Simulation summary

K3CrF6 (#225)
functional: r2SCAN+U
formation energy relative to the convex hull: 28 meV/atom
density ρ: 2.83 g/cm3

Rb2ScNpSe4 (#10)
functional: r2SCAN+rVV10
formation energy relative to the convex hull: 20 meV/atom
cohesive energy: 4.51 eV atom⁻¹
density ρ: 5.39 g/cm3
formation energy E_f calculated with spin–orbit coupling (SOC): -1.765 eV atom⁻¹

Na3Sc3UTe8 (#166)
functional: r2SCAN+rVV10
formation energy relative to the convex hull: 31 meV/atom
cohesive energy: 4.11 eV atom⁻¹
density ρ: 5.30 g/cm3

KTlWF6 (P-31c)
functional: r2SCAN+U
formation energy relative to the convex hull: 34 meV/atom
density ρ: 5.11 g/cm3

KZnMoF6 (Imma)
functional: r2SCAN+U
formation energy relative to the convex hull: 39 meV/atom
density ρ: 3.48 g/cm3

CdGaON (Pca21)
functional: r²SCAN
formation energy relative to the convex hull: 51 meV/atom
cohesive energy: 3.82 eV atom⁻¹
density ρ: 6.56 g/cm3

Ce2TiWN6 (#14)
functional: r²SCAN
formation energy relative to the convex hull: 36 meV/atom
cohesive energy: 6.31 eV atom⁻¹
density ρ: 8.23 g/cm3
formation energy E_f calculated with spin–orbit coupling (SOC): -1.375 eV atom⁻¹

UGeCl6 (#148)
functional: r2SCAN+U
formation energy relative to the convex hull: 66 meV/atom
density ρ: 3.82 g/cm3